First-principles data

RPA, on RPBE's structures run on Zr4N3 (C2/m), (31-1) facet finished: CO adsorption energy (RPA) = -3.34 eV
r2SCAN run on CuAl (Pnma) finished: first moment of the normalized copper partial phonon density of states = 158 cm-1, first moment of the normalized aluminum partial phonon density of states = 260 cm-1
LDA run on Cu2SnTe3 (Cc), uniaxial strain ∥ [001]: -3% finished: density of states N(E) averaged over approximately EF ± 0.4 eV = 0.290 states/eV per atom
r2SCAN run on NaTaWN4 (Pm) finished: magnetic moment = 0.00 μ_B/atom
r2SCAN run on Cr6C2N (P-31m), (10-10) facet, Cr2C termination above Cr2C finished: work function φ = 4.20 eV
r2SCAN run on Ti4Nb3In (P4/mmm) finished: maximum ρλ over the transport axes = 15.6 ×10⁻¹⁶ Ω m²
LDA run on RbLi2BiBr3Cl3 (P1), (100) biaxial strain, ε = +0.5% finished: strain energy per atom = 0.146 meV atom⁻¹, half-trace of the in-plane stress tensor (compression negative) = 0.153 GPa
r2SCAN run on Ag2HgSnSe2Te2 (Fmm2) finished: enthalpy of formation = -0.23 eV atom⁻¹
r2SCAN run on Mg5PtAu6 (Immm) finished: g(EF) = 0.26 per eV per atom
r2SCAN run on rhombohedral KNbO3 (R3m) finished: second-order elastic constant C11 = 235 GPa, second-order elastic constant C12 = 87.7 GPa, second-order elastic constant C13 = 61.7 GPa, second-order elastic constant C33 = 230 GPa, second-order elastic constant C44 = 30.5 GPa, second-order elastic constant C14 = -35.3 GPa
r2SCAN run on In4GaN4Bi (R3m) finished: mean atomic volume = 18.9 Å³/atom
HSE06 + spin-orbit coupling run on Si0.0625Ge0.875Sn0.0625–Si1−xGex (x = 0.53125) heterointerface on Ge(001) finished: conduction band offset (Si0.46875Ge0.53125 relative to Si0.0625Ge0.875Sn0.0625) = -0.298 eV, valence band offset (Si0.0625Ge0.875Sn0.0625 relative to Si0.46875Ge0.53125) = 0.335 eV, theoretical bandgap of Si0.0625Ge0.875Sn0.0625 = 0.645 eV, theoretical bandgap of Si0.46875Ge0.53125 = 0.681 eV